Q: What does r²SCAN give for a chemically disordered alloy of In1.3Sc0.7Ge2O7 (space group #12) (remark: The cell didn't keep the structure that is given, since the atoms of one kind of site moved 0.09 Å together, so its values are those of a distorted form)?
A: The mean lengths of the given structures bonds (Sc–O) is 2.13 Å and the mean lengths of the given structures bonds (In–O) is 2.18 Å.

Q: What does r²SCAN+rVV10 give for a chemically disordered alloy of Cd0.375Ge0.625Se (space group #62) (remark: The cell didn't keep the structure that is given, since its atoms moved up to 3.0 Å from their sites and it was strained by 4%, so its values are those of a distorted form)?
A: The mean lengths of the given structures bonds (Ge–Se) is 2.53 Å and the mean lengths of the given structures bonds (Cd–Se) is 2.74 Å.